{"formula": "Hf2Mn2AlC3", "sg": "No. 194", "xc": "r2SCAN", "unit cell volume (16 atoms) [Å³]": 194.6}
{"formula": "W2S3Se", "sg": "P2/m", "xc": "PBE+D3(BJ)", "unit cell volume [Å³]": 216.0, "number of atoms in the cell": 12}
{"formula": "hexagonal MnCoGe", "sg": "P63/mmc", "xc": "BEEF-vdW", "unit cell volume (6 atoms) [Å³]": 74.75}
{"formula": "layered perovskite strontium pyroniobate", "sg": "No. 36", "xc": "HSEsol", "unit cell volume [Å³]": 594.0, "number of formula units Z": 4}
{"formula": "Ba4Ni5Si4O20", "sg": "No. 12", "xc": "r²SCAN+U", "unit cell volume (66 atoms) [Å³]": 892.3}
{"formula": "Cs4Pa3O10", "sg": "No. 139", "xc": "r2SCAN", "unit cell volume [Å³]": 646.3, "number of atoms in the cell": 34}
{"formula": "HoNi4Au", "sg": "No. 216", "xc": "r2SCAN", "unit cell volume [Å³]": 327.6, "number of atoms in the cell": 24, "volume per atom [Å³]": 13.65}
{"formula": "GaSc5N6", "sg": "Amm2", "xc": "PET-MAD-S 1.6 (machine-learned potential)", "unit cell volume [Å³]": 310.9, "number of formula units Z": 2}
{"formula": "LiZrIrSn", "sg": "No. 216", "xc": "r2SCAN", "unit cell volume (Z = 4) [Å³]": 269.4}
{"formula": "PdPtGe", "sg": "No. 216", "xc": "PBEsol", "unit cell volume (12 atoms) [Å³]": 194.7}
{"formula": "BaNi2Sb2", "sg": "C2/m", "xc": "r2SCAN", "unit cell volume (Z = 2) [Å³]": 232.0}
{"formula": "NiPdSi2", "sg": "Pmc21", "xc": "r2SCAN", "unit cell volume [Å³]": 106.6, "number of formula units Z": 2}
{"formula": "KAg2PS4", "sg": "I-42m", "xc": "AM05", "unit cell volume (Z = 2) [Å³]": 358.1, "volume per atom [Å³]": 22.38}
{"formula": "Hf2SiRuN4", "sg": "No. 47", "xc": "PET-OMat-S (machine-learned potential)", "unit cell volume (8 atoms) [Å³]": 85.56, "volume per atom [Å³]": 10.69}
{"formula": "InTeI", "sg": "P21/c", "xc": "PBE+D3(BJ)", "unit cell volume [Å³]": 422.5, "number of atoms in the cell": 12, "volume per atom [Å³]": 35.21}
{"formula": "thorium monosilicide", "sg": "No. 225", "xc": "r2SCAN", "unit cell volume (Z = 4) [Å³]": 221.6, "volume per atom [Å³]": 27.70}
{"formula": "magnesium telluride", "sg": "No. 225", "xc": "PET-OMAD-S (machine-learned potential)", "unit cell volume (Z = 4) [Å³]": 205.7}
{"formula": "MgZnCdBeSe4", "sg": "No. 82", "xc": "Hartree-Fock", "unit cell volume [Å³]": 401.2, "number of formula units Z": 2}
{"formula": "YInHfTe5", "sg": "No. 11", "xc": "r2SCAN", "unit cell volume [Å³]": 1739, "number of atoms in the cell": 48}
{"formula": "YF3", "sg": "Fm-3m", "xc": "PET-MAD-S 1.6 (machine-learned potential)", "unit cell volume [Å³]": 168.6, "number of atoms in the cell": 16}
{"formula": "Ba3Pd6In5", "sg": "Immm", "xc": "r2SCAN", "unit cell volume (Z = 2) [Å³]": 672.0}
{"formula": "WRu4Al3", "sg": "No. 139", "xc": "MACE-MPA-0 (machine-learned potential)", "unit cell volume [Å³]": 223.9, "number of formula units Z": 2}
{"formula": "ZrTiP2Cl2", "sg": "No. 6", "xc": "r²SCAN+D3(BJ)", "unit cell volume [Å³]": 132.5, "number of atoms in the cell": 6, "volume per atom [Å³]": 22.08}
{"formula": "GaAlSb2", "sg": "No. 156", "xc": "LDA", "unit cell volume [Å³]": 113.2, "number of atoms in the cell": 4}
{"formula": "CuMoTeO6", "sg": "No. 113", "xc": "r²SCAN+rVV10", "unit cell volume [Å³]": 230.8, "number of formula units Z": 2}
{"formula": "ScIn3AlN5", "sg": "No. 44", "xc": "SevenNet-l3i5 (machine-learned potential)", "unit cell volume (20 atoms) [Å³]": 291.5}
{"formula": "hexagonal close-packed osmium", "xc": "r2SCAN", "unit cell volume (2 atoms) [Å³]": 28.02}
{"formula": "SrPt2In5", "sg": "No. 71", "xc": "r2SCAN", "unit cell volume (16 atoms) [Å³]": 377.9}
{"formula": "RuCu8", "sg": "No. 12", "xc": "HSE06", "remark": "doubtful: a missing or small moment may come from starting with too little spin, or none", "unit cell volume (18 atoms) [Å³]": 219.2}
{"formula": "ScAl3O6", "sg": "No. 3", "xc": "r2SCAN", "unit cell volume (Z = 2) [Å³]": 186.2, "volume per atom [Å³]": 9.310}
{"formula": "SnHfMoSe6", "sg": "P3m1", "xc": "rVV10", "unit cell volume [Å³]": 222.1, "number of atoms in the cell": 9, "volume per atom [Å³]": 24.68}
{"formula": "Cu2Ge3O8", "sg": "No. 12", "xc": "MACE-MPA-0 (machine-learned potential)", "remark": "not the ground state", "unit cell volume (26 atoms) [Å³]": 280.4}